Calculated properties

tetragonal In4CuAg3Te8 [P-4]
functional: r2SCAN+rVV10
u_rms of Ag along c at 298 K: 0.175 Å
rms displacement of Ag perpendicular to c at 298 K: 0.180 Å
u_rms of Cu along c at 298 K: 0.151 Å
rms displacement of Cu perpendicular to c at 298 K: 0.151 Å
u_rms of In along c at 298 K: 0.131 Å
rms displacement of In perpendicular to c at 298 K: 0.136 Å

orthorhombic PdLaGe2 [Cmcm]
functional: r2SCAN
Ge rms displacement from equilibrium along a, ⟨u_a²⟩^(1/2), at 298 K: 0.108 Å
√⟨u_b²⟩ of Ge at 298 K: 0.084 Å
u_rms of Ge along c at 298 K: 0.090 Å

monoclinic Sn9TiO20 [C2/m]
functional: r2SCAN
O rms displacement from equilibrium along a, ⟨u_a²⟩^(1/2), at 298 K: 0.067 Å
√⟨u_b²⟩ of O at 298 K: 0.077 Å
u_rms of O along c at 298 K: 0.076 Å

VAu4 [I4/m]
functional: r2SCAN
u_rms of V along c at 298 K: 0.086 Å
rms displacement of V perpendicular to c at 298 K: 0.088 Å
u_rms of Au along c at 298 K: 0.087 Å
rms displacement of Au perpendicular to c at 298 K: 0.089 Å